Simulation summary

HSE06 with spin–orbit coupling gives holes in protonated trititanate [C2/m] (remark: The holes are so heavy that they may hop rather than move in bands, which the calculation assumes) a Seebeck coefficient (1e+18 cm⁻³ doping, 600 K) of 837 μV/K, a Seebeck coefficient (1e+19 cm⁻³ doping, 600 K) of 639 μV/K, a Seebeck coefficient (1e+20 cm⁻³ doping, 600 K) of 440 μV/K and a Seebeck coefficient (1e+21 cm⁻³ doping, 600 K) of 242 μV/K.
r2SCAN+rVV10 with HSE06 band edges predicts that Pmmn CuTe(001) on Pm-3m RbHgF3(100) (remark: this method failed a lab check: a barrier's change between two metals on one substrate) has an n-type barrier height of 1.34 eV and a p-type barrier height of 0.88 eV.